| compound | space group | functional | unit cell volume [Å³] | number of atoms in the cell |
|---|---|---|---|---|
| LiHfPdGa | F-43m, No. 216 | PET-OMAD-S+D3(BJ) (machine-learned potential) | 234.1 | 16 |